[PET-OMat-S (machine-learned potential)] Cr4AgZnS8 in F-43m: unit cell volume (56 atoms) = 1029 Å³
[r²SCAN] HgZn₆S₆Se in R3m, No. 160: unit cell volume (hexagonal axes) = 875.1 Å³, number of atoms in the cell = 42
[SevenNet-0 (machine-learned potential)] Ta6CuSn in Pm-3: unit cell volume = 144.1 Å³, number of atoms in the cell = 8
[GGA-PBEsol] Sc3InB2N6 in Amm2: unit cell volume = 250.4 Å³, number of atoms in the cell = 24, volume per atom = 10.43 Å³
[r²SCAN] AuTeI in P2₁/c, No. 14: unit cell volume (Z = 4) = 421.2 Å³
[GGA-PBEsol] Ca₂Sb in P4/nmm, No. 129: unit cell volume (Z = 2) = 181.9 Å³, volume per atom = 30.32 Å³
[PBE+D3(BJ)] Td-tungsten ditelluride: unit cell volume = 297.7 Å³, number of formula units Z = 4
[r²SCAN] SmZnPO in R-3m: unit cell volume (hexagonal axes) = 414.0 Å³, number of atoms in the cell = 24
[PBE+D3(BJ)] ZrHfS₄ in P3̄m1, No. 164: unit cell volume = 129.9 Å³, number of formula units Z = 1
[GGA-PBE] Sc₂CS in P3m1, No. 156: unit cell volume = 80.09 Å³, number of formula units Z = 1, volume per atom = 20.02 Å³
[EAM (force field)] Al₃Co in R3̄m, No. 166 (remark: doubtful: it relaxed to a cell whose proportions differ from the given one's by over 8%): unit cell volume (hexagonal axes, 12 atoms) = 181.9 Å³, volume per atom = 15.16 Å³
[r2SCAN+rVV10] Pb₃BiP₃O₁₂ in Cc, No. 9: unit cell volume (76 atoms) = 1106 Å³
[r²SCAN] Ni₅DyP₂ in Immm, No. 71: unit cell volume (Z = 2) = 203.2 Å³
[GGA-PBEsol] VTi₃O₈ in Pm, No. 6: unit cell volume (12 atoms) = 195.7 Å³, volume per atom = 16.31 Å³
[PET-OMat-S (machine-learned potential)] Pb₆S₅Se in C2/m, No. 12: unit cell volume = 661.8 Å³, number of formula units Z = 2
[r²SCAN] OsEuGeSi in P2₁/m, No. 11: unit cell volume (8 atoms) = 153.9 Å³
[LDA] FeCo2Pb in Fm-3m: unit cell volume (16 atoms) = 209.1 Å³
[r2SCAN+D3(BJ)] Hf₅C in R3̄m, No. 166: unit cell volume (hexagonal axes) = 347.4 Å³, number of atoms in the cell = 18
[PET-OMat-S (machine-learned potential)] Cd4HgSe2Te3 in Imm2: unit cell volume (20 atoms) = 675.2 Å³, volume per atom = 33.76 Å³
[GGA-PBEsol] GaLa₂Te in Cmcm, No. 63: unit cell volume = 482.3 Å³, number of atoms in the cell = 16
[r²SCAN] LaNaSi₂O₆ in C2/c, No. 15: unit cell volume (Z = 4) = 510.0 Å³
[LDA] Zr2As2TeSe in Imm2: unit cell volume = 248.8 Å³, number of formula units Z = 2, volume per atom = 20.73 Å³
[TPSS] BiAg₃Se₄ in P4̄3m, No. 215: unit cell volume (Z = 1) = 231.4 Å³
[HSE06+D3] PtHf₃S₂Se₆ in P2/m, No. 10: unit cell volume = 287.0 Å³, number of atoms in the cell = 12
[r²SCAN] NiCo₄Mn in P6̄, No. 174: unit cell volume = 66.60 Å³, number of atoms in the cell = 6, volume per atom = 11.10 Å³
[GGA-PBE] MnTl₂CsS₄ in Amm2, No. 38: unit cell volume (32 atoms) = 1001 Å³, volume per atom = 31.27 Å³
[MS0] molybdenum(VI) oxide in P6₃, No. 173: unit cell volume = 98.94 Å³, number of atoms in the cell = 8
[r²SCAN] CsPdO6Br in P312: unit cell volume = 148.6 Å³, number of atoms in the cell = 9
[LDA] sodium in I4/mmm, No. 139: unit cell volume = 66.61 Å³, number of atoms in the cell = 2, volume per atom = 33.30 Å³
[LDA] wurtzite BeSe in P63mc: unit cell volume (Z = 2) = 65.29 Å³
[SG4] GaZrSc₂ in P4/mmm, No. 123: unit cell volume (4 atoms) = 82.73 Å³, volume per atom = 20.68 Å³
[r2SCAN+D3(BJ)] BaZnAgGe2 in I-4m2: unit cell volume (Z = 2) = 218.7 Å³